Computed values

orthorhombic EuAtBr in Pnma, no. 62
functional: r²SCAN+rVV10 shifted to the HSE06 gap
long-wavelength refractive index: 2.09
electronic part of the relative permittivity (ε_el): 4.37
index of refraction n for 589 nm light: 2.15
zero-frequency electronic birefringence Δn(0): 0.020
birefringence at 589 nm: 0.024
constringence: 23

tetragonal V₂Co₂Ir₂ZnAl in P4̄m2, no. 115
functional: r2SCAN meta-GGA
interband ε_2 at 3 eV: 23
interband ε_2 at 5 eV: 10

orthorhombic In₄Se₃ (010) grown on cubic InP (110)
functional: r²SCAN+rVV10 with HSE06 band edges
VBO (In₄Se₃ − InP): 0.51 eV
CBO (In₄Se₃ − InP): -0.25 eV

monoclinic TeSe₂ in P2₁, no. 4
functional: r²SCAN with spin–orbit coupling
remark: The undoped crystal's own electrons and holes change the coefficient by 10 μV/K or more up to 10¹⁸ per cm³ at 900 K, and the second set's often at heavier doping and lower temperature too. Those values hang on the gap, and on giving electrons and holes the same relaxation time. r2SCAN usually makes a gap too narrow. HSE06 gives these bands a gap of 1.25 eV
intrinsic Seebeck coefficient at 600 K with DOS scattering: 341 uV/K
intrinsic Seebeck coefficient at 900 K with DOS scattering: 278 uV/K

monoclinic CoFeTe₄ in P2/m, no. 10
functional: r²SCAN+rVV10
nearest-neighbour Co–Te distance: 2.54 Å
nearest-neighbour Fe–Te distance: 2.62 Å

orthorhombic TaW₅ in Cmmm, no. 65, under 6 GPa
functional: EAM (force field)
frequency of the lowest Γ-point optical mode (negative values denote imaginary frequencies): 123.0 cm⁻¹

monoclinic Rb₃LaAc₂Te₆ in C2/m, no. 12
functional: HSE06 hybrid DFT
theoretical min. direct gap: 2.74 eV
theoretical band gap with SOC: 2.13 eV
theoretical minimum direct band gap with spin-orbit coupling: 2.59 eV

monoclinic LuScIn₄S₈ in C2/m, no. 12, ε_biax = -3% in the (010) plane
functional: PET-OMAD-S (machine-learned potential)
frequency of the lowest Γ-point optical mode (negative values denote imaginary frequencies): 35.87 cm⁻¹

triclinic NaFeP₂O₈ in P1̄, no. 2
functional: r²SCAN+U shifted to the HSE06 gap
direct-transition absorption onset at α = 1 × 10⁴ cm⁻¹: 4.09 eV
theoretical onset energy in excess of the band gap E_g: 0.10 eV
direct-transition absorption onset at α = 10 × 10⁴ cm⁻¹: 4.21 eV
α_dir(589 nm): 0.00 per μm
theoretical maximum power conversion efficiency of a 0.5 μm thick solar cell from direct absorption: 0.0 %

orthorhombic CaPtGeSi in Cmcm, no. 63
functional: r2SCAN meta-GGA
resistivity × MFP, worst axis: 30.9 ×10⁻¹⁶ Ω m²

orthorhombic C₁₂H₈Cl₂CoN₄ in Fdd2, no. 43
functional: r²SCAN+rVV10 shifted to the HSE06 gap
real part of the refractive index for E ∥ a at 589 nm: 1.89
RI at 589 nm (along b): 1.95
index of refraction along c at a wavelength of 589 nm: 1.60

hexagonal calcium zinc oxysulfide in P6₃mc, no. 186, calcium vacancy (V_{Ca})
functional: r²SCAN with HSE06 band edges
unpaired electron count at charge +4: 0.00
unpaired electron count at charge -1: 1
unpaired electron count at charge -2: 0.00

triclinic In₃AsSe₆ in P1̄, no. 2, selenium vacancy (V_{Se}), Wyckoff position 2i (0.26, 0.95, 0.09)
functional: DD-RSH-CAM
remark: further charges may be stable
(+2/0) CTL above the VBM: 1.12 eV
(+2/0) CTL below the CBM: 0.47 eV

orthorhombic Ga₂VO₄ in Imma, no. 74
functional: r²SCANh
net magnetization: 0.0 μ_B/atom

CuPdSbS3 in P212121, N on S's site, site 4a at 0.22 0.13 0.91, in the growth that favours it most
functional: r²SCAN with HSE06 band edges
formation energy at the VBM for charge state +1: 3.57 eV
formation energy at the VBM for charge state 0: 3.48 eV
formation energy at the VBM for charge state -1: 3.50 eV

YbBiO4 in I41/amd
functional: DD-r²SCANH
remark: 4f levels left out
theoretical electronic band gap: 2.8 eV